First-principles data

Task: estimate the r2SCAN+U and HSE06 result for MnSnF4 in P-1.
Answer: ε_inf 2.93, refractive index 1.71, linear birefringence 0.072, electronic zero-frequency reflectivity R(0) 0.069, αel 8.19 Å³ per formula unit and maximum polar-mode LO frequency ωLO 497 cm⁻¹